Hg2Mg3SSe4 [R3m, No. 160] by HSE06 → conventional cell volume (hexagonal axes) 804.9 Å³, number of formula units Z 3
Fe2PtGa [P4/mmm, No. 123] by r²SCAN → unit cell volume (4 atoms) 53.68 Å³